First-principles data

## orthorhombic VLuAsO (space group No. 51)
WC results
largest local magnetic moment (spin contribution): 2.349 Bohr magnetons